DFT results

DFT-PBEsol run on rhombohedral NaTlO2 (sodium thallium oxide) (space group R-3m), at 1.5 GPa finished: relative volume variation = -1.736 %
DFT-PBEsol run on V2AlC MAX phase (space group P63/mmc), at 6 GPa finished: relative volume variation = -2.981 %
DFT (r2SCAN) run on rhombohedral KO3Br (space group R3m), at 4.5 GPa finished: relative volume variation = -12.11 %
DFT-PBEsol run on Pt2Si (space group I4/mmm), at 8 GPa finished: relative volume variation = -3.184 %
DFT-PBEsol run on nickeline (NiAs) (space group P63/mmc), at 15 GPa finished: relative volume variation = -7.770 %
DFT-PBEsol run on B2PSb (space group P-4m2), at 4 GPa finished: relative volume variation = -2.819 %